DFT results

V3Ga (space group Fm-3m) | DFT (r2SCAN) | density 6.62 g/cm³ | energy above competing phases -66 meV/atom | cohesive energy 4.49 eV/atom; vs expt.: V3Ga (Pm-3n): density 6.64 g/cm³ (x-ray lattice parameters)
Mg2CoH6 (space group Fm-3m, #225) | DFT (r2SCAN) | density 2.95 g/cm³ | cohesive energy 2.70 eV/atom | states at Fermi level 0.12 per eV per atom
CsMgSb (space group P63/mmc) | r²SCAN+rVV10 | density 3.83 g/cm³ | energy above competing phases 135 meV/atom | cohesive energy 2.42 eV/atom
LiMnVF6 (space group P42nm) | r²SCAN+rVV10 | density 3.67 g/cm³ | energy above competing phases -3 meV/atom | cohesive energy 4.87 eV/atom; vs expt.: LiMnVF6 (trigonal, LiMnGaF6 type, P321): density 3.705 g/cm³ (X-ray density)
Ta5Ni2Ge3 (space group C2/m, #12) | DFT (r2SCAN) | density 13.71 g/cm³ | energy above competing phases 134 meV/atom | cohesive energy 6.36 eV/atom | states at Fermi level 0.61 per eV per atom
Ta2V3Co (space group P63/mmc) | DFT (r2SCAN) | density 11.07 g/cm³ | energy above competing phases -17 meV/atom | cohesive energy 5.95 eV/atom | states at Fermi level 0.68 per eV per atom
NaMgAs (space group P4/nmm) | r²SCAN+rVV10 | density 2.99 g/cm³ | energy above competing phases -96 meV/atom | cohesive energy 2.79 eV/atom
GaCr4Se8 (space group F-43m, #216) | DFT (PBE) | density 5.29 g/cm³ | energy above competing phases 3 meV/atom | cohesive energy 3.62 eV/atom | states at Fermi level 0.78 per eV per atom
cubic Laves phase LaRh2 | DFT (r2SCAN) | density 10.22 g/cm³ | energy above competing phases -105 meV/atom | cohesive energy 5.67 eV/atom | states at Fermi level 0.41 per eV per atom
Mn3W2Br12 (space group P2/m) | r²SCAN+U+rVV10 | density 5.08 g/cm³ | energy above competing phases 68 meV/atom
CdAl2SeS3 (space group P1) | DFT (r2SCAN) | density 3.44 g/cm³ | energy above competing phases 3 meV/atom | cohesive energy 3.92 eV/atom
Ti4GeSiC2 (space group P-6m2) | DFT (r2SCAN) | density 5.02 g/cm³ | energy above competing phases 38 meV/atom | cohesive energy 6.19 eV/atom | states at Fermi level 0.38 per eV per atom
RhHgCd (space group Pmmm, #47) | DFT (r2SCAN) | density 11.00 g/cm³ | energy above competing phases -7 meV/atom | cohesive energy 2.46 eV/atom | states at Fermi level 0.30 per eV per atom
K2MnPdCl6 (space group P2_1/m, #11) | r²SCAN+U | density 3.09 g/cm³ | energy above competing phases 27 meV/atom
ThAg2 (space group P6/mmm, #191) | DFT (r2SCAN) | density 10.83 g/cm³ | cohesive energy 4.05 eV/atom | states at Fermi level 0.46 per eV per atom
HgCd2O3 (space group C2/m) | DFT (r2SCAN) | density 9.22 g/cm³ | energy above competing phases 29 meV/atom | cohesive energy 2.81 eV/atom
Li2GeVO5 (space group P4/nmm, #129) | DFT (PBEsol) | density 3.79 g/cm³
Sc3Ni2In4 (space group P-6) | DFT (r2SCAN) | density 6.84 g/cm³ | energy above competing phases -35 meV/atom | cohesive energy 3.98 eV/atom | states at Fermi level 0.26 per eV per atom
RuPo2 (space group P31m) | r²SCAN+rVV10 | density 10.84 g/cm³ | cohesive energy 3.91 eV/atom | states at Fermi level 0.353 per eV per atom
YHfCo6B4 (space group P6/mmm, #191), no spin | DFT (r2SCAN) | density 8.88 g/cm³ | cohesive energy 5.73 eV/atom | states at Fermi level 0.408 per eV per atom
ErPt2Si2 (space group P4/nmm, #129) | DFT (PBE) | density 11.82 g/cm³ | energy above competing phases -56 meV/atom | states at Fermi level 0.47 per eV per atom
KLiNb2O6 (space group P4mm, #99) | r²SCAN+rVV10 | density 4.28 g/cm³ | cohesive energy 6.10 eV/atom
Tl2Ac2SnTe5 (space group Cm, #8) | r²SCAN+rVV10 | density 7.08 g/cm³ | energy above competing phases 36 meV/atom | cohesive energy 3.94 eV/atom
Sc2SbO2 (space group I4/mmm, #139) | r²SCAN+rVV10 | density 4.95 g/cm³ | energy above competing phases 55 meV/atom | cohesive energy 6.24 eV/atom | states at Fermi level 0.11 per eV per atom
Ra3Ba5Pb4 (space group Pm) | r²SCAN+rVV10 | density 6.65 g/cm³ | energy above competing phases 1 meV/atom | cohesive energy 3.09 eV/atom
InVO3 (space group R3c, #161) | r²SCAN+U | density 6.26 g/cm³ | energy above competing phases 46 meV/atom
Tl2AgAlF6 (space group Fm-3m, #225) | DFT (r2SCAN) | density 7.15 g/cm³ | energy above competing phases -19 meV/atom | cohesive energy 4.19 eV/atom
Cr5V3O16 (space group P1) | r²SCAN+U | density 4.74 g/cm³ | energy above competing phases 33 meV/atom | states at Fermi level 0.09 per eV per atom
Cr3CN (space group Cmcm, #63), no spin | DFT (r2SCAN) | density 6.96 g/cm³ | cohesive energy 4.71 eV/atom | states at Fermi level 0.905 per eV per atom
Th3O4S2 (space group P4/nmm, #129) | r²SCAN+rVV10 | density 9.15 g/cm³ | energy above competing phases 1 meV/atom | cohesive energy 7.76 eV/atom
CaCeS2 (space group R-3m, #166) | DFT (PBE) | density 4.31 g/cm³ | energy above competing phases 72 meV/atom | cohesive energy 5.14 eV/atom | states at Fermi level 1.19 per eV per atom
TiO(C2O4) (space group Imm2, #44) | r²SCAN+rVV10 | density 2.50 g/cm³ | energy above competing phases 182 meV/atom | cohesive energy 6.19 eV/atom